| Formula | Symmetry | Method | Result |
|---|---|---|---|
| GaInNa$_2$Se$_4$ | I-4 | DFT (r2SCAN) | volume of the conventional unit cell 454.4 Å³; number of formula units Z 2 |
| KCa15Sb8 | P4mm | r2SCAN+rVV10 | volume of the unit cell 760.1 Å³; number of atoms in the cell 24 |
| LaAuS3 | P21/m | DFT (r2SCAN) | unit-cell volume (10 atoms) 252.2 Å³ |
| Th$_2$Al$_3$Ga$_9$La$_2$Ba$_2$N$_{18}$ | P1 | DFT (PBEsol) | cell volume 496.8 Å³; number of formula units Z 1; volume per atom 13.80 Å³ |